Simulation summary

| Formula | Symmetry | Functional | Result |
|---|---|---|---|
| Cr2Rh3Zn | No. 123 | r²SCAN | cell volume 81.30 Å³; number of formula units Z 1 |
| RbFeMo2O8 | P-3m1 | PBE+U | unit cell volume 223.2 Å³; number of formula units Z 1 |